Simulation summary

N12 run on orthorhombic InAl₅PAs₅ (Pmm2, #25) finished: volume of the unit cell (12 atoms) = 272.2 Å³
r2SCAN run on BaZnAsF (P4/nmm) finished: volume of the unit cell (8 atoms) = 171.2 Å³
PBE run on rhombohedral ScAlO₃ (R3c, #161) finished: volume of the unit cell (hexagonal axes, 30 atoms) = 301.7 Å³
r2SCAN run on rhombohedral Sc₄RuPt₂ (R3̄m, #166) finished: volume of the unit cell (hexagonal axes) = 400.7 Å³, number of atoms in the cell = 21
PBEsol run on orthorhombic BaSrCa₂Sn₂ (Pmn2₁, #31) finished: volume of the unit cell = 422.4 Å³, number of formula units Z = 2
PBEsol+SOC run on ZrAu (P4/mmm) finished: volume of the unit cell (Z = 1) = 37.75 Å³
r2SCAN run on tetragonal YbH₄As₂ (I4₁/amd, #141) finished: volume of the unit cell (Z = 4) = 486.3 Å³
r²SCAN+U run on orthorhombic Cu₂Ni₂O₅ (Pnnm, #58) finished: volume of the unit cell (Z = 2) = 181.6 Å³, volume per atom = 10.09 Å³